Computed values

Within G0W0 with the Wannier-Mott model (from r2SCAN), Ag3PSe4 (space group Pmn2_1) (remark: with the binding by the Wannier-Mott model) is found to have a lowest zero-momentum exciton energy E_X (G0W0/BSE) of 1.61 eV.